DFT results

- Ti3MoAl2 [P-3m1, no. 164]: PBEsol+DMFT at 600 K with a fixed double counting magnetic-ion character at the poorer band edge in DMFT, set to 0 if gapless or if a wide band determines the gap 0.00 %, electronic heat capacity coefficient by DMFT 6.6 mJ/(mol K²)
- Zr2Ni3Ga5 [Cmc21, no. 36]: PBEsol+DMFT at 600 K with a fixed double counting magnetic-ion character at the poorer band edge in DMFT, set to 0 if gapless or if a wide band determines the gap 0.00 %, electronic heat capacity coefficient by DMFT 9 mJ/(mol K²)
- Hf2Ni3Ga5 [Cmc21, no. 36]: PBEsol+DMFT at 600 K with a fixed double counting magnetic-ion character at the poorer band edge in DMFT, set to 0 if gapless or if a wide band determines the gap 0.00 %, electronic heat capacity coefficient by DMFT 9 mJ/(mol K²)
- MoMn2C [Cmcm, no. 63], double counting: fixed, bands: pbesol, kelvin: 600: PBEsol+DMFT at 600 K with a fixed double counting magnetic-ion character at the poorer band edge in DMFT, set to 0 if gapless or if a wide band determines the gap 0.00 %, electronic heat capacity coefficient by DMFT 30.4 mJ/(mol K²)
- Dy4NiAl [F-43m, no. 216]: PBEsol+DMFT at 600 K with a fixed double counting (remark: 4f levels left out) magnetic-ion character at the poorer band edge in DMFT, set to 0 if gapless or if a wide band determines the gap 0.00 %, electronic heat capacity coefficient by DMFT 13.26 mJ/(mol K²)
- NiPt [R-3m, no. 166], double counting: fixed, bands: r2scan, kelvin: 600: r2SCAN+DMFT at 600 K with a fixed double counting magnetic-ion character at the poorer band edge in DMFT, set to 0 if gapless or if a wide band determines the gap 0.00 %, electronic heat capacity coefficient by DMFT 18.8 mJ/(mol K²) [experimental value: Pt0.5Ni0.5 (alloy, disordered fcc, Fm-3m): Sommerfeld coefficient 12.81 mJ/(mol K²) (polycrystal, disordered, low-temperature specific heat)]
- Y3Ni2Si2 [Pbcm, no. 57], double counting: fixed, bands: r2scan, kelvin: 600: r2SCAN+DMFT at 600 K with a fixed double counting magnetic-ion character at the poorer band edge in DMFT, set to 0 if gapless or if a wide band determines the gap 0.00 %, electronic heat capacity coefficient by DMFT 14.49 mJ/(mol K²)
- V6InSn [Amm2, no. 38]: PBEsol+DMFT at 600 K with a fixed double counting magnetic-ion character at the poorer band edge in DMFT, set to 0 if gapless or if a wide band determines the gap 0.00 %, electronic heat capacity coefficient by DMFT 37.6 mJ/(mol K²)
- Ti2AlN [P63/mmc]: r2SCAN+DMFT at 600 K with a fixed double counting magnetic-ion character at the poorer band edge in DMFT, set to 0 if gapless or if a wide band determines the gap 0.00 %, electronic heat capacity coefficient by DMFT 4.8 mJ/(mol K²) [experimental value: Sommerfeld coefficient 5.92 mJ/(mol K²) (MAX phase, low-temperature heat capacity)]
- Sm5Co7BH9 [P4/nmm], double counting: fixed, bands: r2scan, kelvin: 600: r2SCAN+DMFT at 600 K with a fixed double counting (remark: 4f levels left out) magnetic-ion character at the poorer band edge in DMFT, set to 0 if gapless or if a wide band determines the gap 0.00 %, electronic heat capacity coefficient by DMFT 81 mJ/(mol K²)
- Ti2AlSi3 [Amm2]: r2SCAN+DMFT at 600 K with a fixed double counting magnetic-ion character at the poorer band edge in DMFT, set to 0 if gapless or if a wide band determines the gap 0.00 %, electronic heat capacity coefficient by DMFT 5.10 mJ/(mol K²)
- Ti4MnInGa2 [P4/mmm, no. 123], double counting: fixed, bands: r2scan, kelvin: 600: r2SCAN+DMFT at 600 K with a fixed double counting magnetic-ion character at the poorer band edge in DMFT, set to 0 if gapless or if a wide band determines the gap 0.00 %, electronic heat capacity coefficient by DMFT 36.8 mJ/(mol K²)
- inverse perovskite Ti3InN: PBEsol+DMFT at 600 K with a fixed double counting magnetic-ion character at the poorer band edge in DMFT, set to 0 if gapless or if a wide band determines the gap 0.00 %, electronic heat capacity coefficient by DMFT 14.75 mJ/(mol K²)
- γ-Ni2Zn11: r2SCAN+DMFT at 600 K with a fixed double counting magnetic-ion character at the poorer band edge in DMFT, set to 0 if gapless or if a wide band determines the gap 0.00 %, electronic heat capacity coefficient by DMFT 3.5 mJ/(mol K²)
- Hf3Fe3GaGe2 [P-62m, no. 189], double counting: fixed, bands: pbesol, kelvin: 600: PBEsol+DMFT at 600 K with a fixed double counting magnetic-ion character at the poorer band edge in DMFT, set to 0 if gapless or if a wide band determines the gap 0.00 %, electronic heat capacity coefficient by DMFT 31.5 mJ/(mol K²)
- ScNi4Au [F-43m, no. 216]: r2SCAN+DMFT at 600 K with a fixed double counting magnetic-ion character at the poorer band edge in DMFT, set to 0 if gapless or if a wide band determines the gap 0.00 %, electronic heat capacity coefficient by DMFT 15.24 mJ/(mol K²)